Simulation summary

## Pt₄SiSn₃Ti₄ (Pmm2)
DFT-PBEsol results
conventional cell volume (12 atoms): 224.6 Å³

## BiBr₂Ca (R3̄m)
rev-vdW-DF2 results
conventional cell volume (hexagonal axes, Z = 6): 833.3 Å³

## AlMn₂Pt (I4̄m2)
DFT-r2SCAN results
conventional cell volume (8 atoms): 114.7 Å³
volume per atom: 14.34 Å³

## N₂ScTi₂ (R3̄m)
r2SCAN+rVV10 results
conventional cell volume (hexagonal axes): 178.7 Å³
number of formula units Z: 3
volume per atom: 11.91 Å³

## AsHfOs (P6̄2m)
MACE-MPA-0 (machine-learned potential) results
conventional cell volume (Z = 3): 149.1 Å³

## CoGeF8 (Imm2)
DFT-r2SCAN results
conventional cell volume (Z = 2): 229.6 Å³

## pyrite-type ruthenium disulfide (Pa3̄)
MACE-MPA-0 (machine-learned potential) results
conventional cell volume: 183.8 Å³
number of atoms in the cell: 12

## InS₄Ta₂ (Pmm2)
DFT-r2SCAN results
conventional cell volume: 155.3 Å³
number of atoms in the cell: 7
volume per atom: 22.19 Å³

## CTGS (Ca₃Ga₃O₁₄Si₂Ta)
DFT-HSE06 results
conventional cell volume (Z = 1): 285.2 Å³

## ScSiY (P4/nmm)
MACE-MPA-0 (machine-learned potential) results
conventional cell volume: 136.4 Å³
number of atoms in the cell: 6

## B19 TiAu (Pmma)
WC results
remark: doubtful
conventional cell volume (4 atoms): 65.90 Å³

## NNbS (Immm)
PET-MAD-S 1.6 (machine-learned potential) results
conventional cell volume: 172.7 Å³
number of formula units Z: 4

## LaAlO3 (P3m1)
DFT-PBE results
conventional cell volume (Z = 1): 68.91 Å³

## Br₇ClZr₂ (P1)
PET-MAD-S 1.6+D3(BJ) (machine-learned potential) results
conventional cell volume: 316.1 Å³
number of formula units Z: 1
volume per atom: 31.61 Å³

## Ag₂InO₅Ta (P4mm)
DFT-PBE results
conventional cell volume (Z = 1): 134.9 Å³

## Ge₂Rh₅Y₂Zn (P4/mbm)
DFT-r2SCAN results
conventional cell volume (Z = 2): 330.0 Å³

## Cd₃S₄Zn (P4̄3m)
DFT-r2SCAN results
conventional cell volume: 190.7 Å³
number of formula units Z: 1

## Hf5CuSb3 (P63/mcm)
DFT-r2SCAN results
conventional cell volume (18 atoms): 360.9 Å³

## LiSe₄V₂ (C2/m)
DFT-r2SCAN results
conventional cell volume (Z = 2): 283.6 Å³

## Cs2Pb2Sn2O7 (P-3)
DFT-PBEsol results
conventional cell volume: 294.7 Å³
number of formula units Z: 1

## B₂Co₃Sc (P6/mmm)
PET-MAD-S 1.6 (machine-learned potential) results
conventional cell volume (6 atoms): 60.02 Å³

## MgSe₂Zn (R3m)
DFT-PBEsol results
conventional cell volume (hexagonal axes): 290.8 Å³
number of atoms in the cell: 12
volume per atom: 24.23 Å³

## PtNi3Ge2 (P4mm)
mBEEF results
conventional cell volume (6 atoms): 75.63 Å³

## titanium monoxide (Pm3̄m)
DFT-PBE results
conventional cell volume (Z = 3): 67.86 Å³
volume per atom: 11.31 Å³